Computed values

PBEsol on HSE06 bands + SOC run on ZrCoBi in F-43m, electrons (remark: The mobility isn't shown to be converged with the carriers' mesh of wavevectors; The power factor isn't converged with the carriers' mesh of wavevectors) finished: effective density of states at 300 K = 16 ×10¹⁹ per cm³, modelled Seebeck coefficient at 1e18 per cm3 at 300 K = -580 μV/K, modelled highest power factor at 300 K = 34 μW/(cm K²), electronic permittivity = 17.8, static permittivity = 27.6, highest phonon energy = 33 meV